Crystal, Symmetry, Method, Result
monoclinic Ag1 Li3 Mn2 O6, C2/m, PBE+U, magnetic moment 0.00 μB/formula unit
monoclinic B2 Ba2 Cd1 O6, C2/m, r²SCAN, net moment 0.00 μB/formula unit
tetragonal Mg1 N4 Zr3, I4/mmm, r²SCAN, net magnetic moment 0.00 μB/formula unit
UMnC2, Pnma, GGA-PBE, total magnetic moment per formula unit 1.11 μB
Nb2Te, P4/nmm, r²SCAN+D4, magnetic moment 0.00 μB/formula unit
TaMnGa4Al2, P4/nmm, r²SCAN, total spin moment 0.00 μB per formula unit
Cs2CuInBr6, P4/mmm, HSEsol, net moment per formula unit 0.00 μB
orthorhombic Fe1 Ir5, Cmmm, r²SCAN, net moment 0.00 μB per formula unit